Formula	Space group	Theory	Result
SnNi8Fe2	C2/m	DFT-r2SCAN	spontaneous magnetization 0.95 T; spin polarization at the Fermi level -51 %
C24H32N10NiO10	P-1	r2SCAN+rVV10	spontaneous magnetization 0.034 T
Ti2VCo3	P4/mmm	DFT-r2SCAN	spontaneous magnetization 0.59 T; spin polarization at the Fermi level 62 %
MnTl2Cl5	Cm	r2SCAN+U+rVV10	spontaneous magnetization 0.21 T
Sc6Co2Sn	Immm	DFT-r2SCAN	spontaneous magnetization 0.005 T; spin polarization at the Fermi level -4 %
CoZrSi	Pnma	DFT-r2SCAN	spontaneous magnetization 0.21 T; spin polarization at the Fermi level 15 %
VCoNi2	I-4m2	DFT-r2SCAN	spontaneous magnetization 0.19 T; spin polarization at the Fermi level -38 %
TcPuPH2	Cmcm	DFT-r2SCAN	spontaneous magnetization 0.95 T; spin polarization at the Fermi level 55 %